Simulation summary

According to PBEsol, HAlSe2 (Pnma) has a volume of the conventional unit cell of 308.6 Å³ and a number of formula units Z of 4.

At the r2SCAN level, TaTi<sub>5</sub>C<sub>3</sub> (P31m) shows a volume of the conventional unit cell (Z = 1) of 119.6 Å³.

At the r2SCAN level, PdIrSe2 (P42/m) shows a volume of the conventional unit cell of 313.1 Å³, a number of formula units Z of 4 and a volume per atom of 19.57 Å³.

At the SevenNet-l3i5 (machine-learned potential) level, Hf<sub>2</sub>NbGe<sub>2</sub> (P4/mbm) shows a volume of the conventional unit cell (Z = 2) of 183.7 Å³.

At the GFN1-xTB (tight binding) level, Cu5Cl3Br2 (Immm) shows a volume of the conventional unit cell of 359.5 Å³, a number of atoms in the cell of 20 and a volume per atom of 17.98 Å³.

At the MACE-MPA-0 (machine-learned potential) level, Al5P4Sb (Cm) shows a volume of the conventional unit cell of 443.1 Å³ and a number of formula units Z of 2.

At the revTPSS level, InGaO<sub>3</sub> II shows a volume of the conventional unit cell of 117.2 Å³, a number of formula units Z of 2 and a volume per atom of 11.72 Å³.

According to r²SCAN+U+rVV10, Mn4AsBr5 (I-4) has a volume of the conventional unit cell of 506.2 Å³, a number of formula units Z of 2 and a volume per atom of 25.31 Å³.

According to GFN1-xTB (tight binding), Ga<sub>7</sub>NAs<sub>6</sub> (I-4m2) has a volume of the conventional unit cell of 618.2 Å³ and a number of formula units Z of 2.

At the r2SCAN level, Sn5O6 (P21) shows a volume of the conventional unit cell of 410.1 Å³ and a number of atoms in the cell of 22.

At the PBE level, In<sub>3</sub>Ga<sub>3</sub>Al<sub>2</sub>N<sub>8</sub> (Cm) shows a volume of the conventional unit cell of 416.5 Å³ and a number of atoms in the cell of 32.

According to PBEsol, RbBe<sub>4</sub>P<sub>3</sub> (R-3m) has a volume of the conventional unit cell (hexagonal axes) of 379.9 Å³ and a number of formula units Z of 3.

At the HSE06 level, CaMg5P4 (P-3m1) shows a volume of the conventional unit cell of 204.3 Å³, a number of formula units Z of 1 and a volume per atom of 20.43 Å³.

According to r²SCAN+rVV10, LaBi<sub>2</sub> (Cmcm) has a volume of the conventional unit cell of 382.2 Å³ and a number of formula units Z of 4.

According to PET-MAD-S 1.6 (machine-learned potential), TiSi<sub>4</sub>C<sub>5</sub> (I-4) has a volume of the conventional unit cell (Z = 2) of 216.8 Å³.

At the PBEsol+D3(BJ) level, Zn<sub>2</sub>PCl (P3m1) shows a volume of the conventional unit cell of 82.40 Å³ and a number of formula units Z of 1.

According to PBEsol, CdTiO3 (Pnma) has a volume of the conventional unit cell (Z = 4) of 217.5 Å³.

According to LDA, HfFeIrIn (F-43m) has a volume of the conventional unit cell of 245.1 Å³ and a number of formula units Z of 4.

At the r²SCAN+rVV10 level, BaTl<sub>8</sub> (I4/mmm) shows a volume of the conventional unit cell of 539.5 Å³ and a number of atoms in the cell of 18.

According to PBE, Na<sub>2</sub>In<sub>3</sub>Sn<sub>2</sub>Pb (Pmmm) has a volume of the conventional unit cell (Z = 1) of 217.6 Å³.

According to LDA, tetragonal PTO (P4mm) (remark: doubtful: it relaxed to a cell whose proportions differ from the given one's by over 8%) has a volume of the conventional unit cell of 60.24 Å³, a number of formula units Z of 1 and a volume per atom of 12.05 Å³.

According to PBE, GaAlN<sub>2</sub> (Cm) has a volume of the conventional unit cell of 179.4 Å³, a number of formula units Z of 4 and a volume per atom of 11.21 Å³.

At the PBEsol level, Ag<sub>2</sub>GeS<sub>3</sub> (Cc) shows a volume of the conventional unit cell (24 atoms) of 516.2 Å³ and a volume per atom of 21.51 Å³.

According to r²SCAN+U+rVV10, FeSn(SeO3)2 (P21) has a volume of the conventional unit cell (20 atoms) of 272.0 Å³.